Simulation summary

- Hf3SnGe2Si2O16 (space group C2): GGA-PBEsol cell volume per atom 10.0 A^3/atom
- Li2HF (space group P-3m1): r²SCAN cell volume per atom 9.4 A^3/atom